DFT results

| Compound | Theory | Areal energy density of the interface [J m-2] |
|---|---|---|
| AuGa₂/AlGaSb₂(110) Schottky contact | r²SCAN | 0.511 |